Calculated properties

Task: estimate the r2SCAN meta-GGA result for CaZn2Ti2O7 [#44] (temperature: 600 K).
Answer: lattice thermal conductivity 3.1 W/(m K), isotopically pure lattice thermal conductivity 3.1 W/(m K), lattice thermal conductivity in 100 nm grains 2.8 W/(m K), lattice thermal diffusivity 0.95 mm²/s, isochoric heat capacity 3.26 MJ/(m³ K) and heat capacity weighted anharmonic linewidth percent of frequency 5.9

Q: What does DFT (PBEsol) give for IrInS [#31]?
A: The calculated smallest direct gap is 0.779 eV.

Task: estimate the r2SCAN+rVV10 with HSE06 band edges result for Pna21 CdP2(100) on Pnma Ca2Si(001).
Answer: valence offset (film less substrate) -0.937 eV and conduction offset (film less substrate) 0.504 eV

Q: What does r2SCAN+U+rVV10 shifted to the HSE06 gap give for Na2Mn3Br6Cl2 [#166]?
A: The refractive index at 589 nm (across c) is 1.83 and the refractive index at 589 nm (along c) is 1.82.

Task: estimate the DFT (PBEsol) result for Nb2CoIrNi8 [#115] (uniaxial [100] strain of +0.8%).
Answer: lattice constant c 6.531 Å, density 10.69 g/cm³, mean distance to the nearest neighbour 2.434 Å, shortest distance from Nb to its first shell of neighbours 2.704 Å, longest distance from Nb to its first shell of neighbours 2.857 Å and mean transverse strain -0.223 %

Q: What does r2SCAN meta-GGA give for Tl3Er7In6O24 [#148]?
A: The bulk modulus is 157 GPa.

Task: estimate the r2SCAN + SOC result for MgHfPt2Sb2 [#122] (remark: The undoped crystal's own electrons and holes change the coefficient by 10 μV/K or more up to 10¹⁹ per cm³ at 300 K, up to 10¹⁹ at 600 K and up to 10²⁰ at 900 K, and the second set's often at heavier doping and lower temperature too. Those values hang on the gap, and on giving electrons and holes the same relaxation time. HSE06 gives these bands a gap of 0.07 eV).
Answer: undoped Seebeck coefficient (300 K) -27 μV/K, undoped Seebeck coefficient (600 K) 5 μV/K and undoped Seebeck coefficient (900 K) 30 μV/K

Q: What does r2SCAN+rVV10 give for Tl3MnHf2Se6 [#12]?
A: The electrons per atom (filled shells, Se 4p) is 4.6 and the band centre from the Fermi level (filled shells, Se 4p) is -3.89 eV.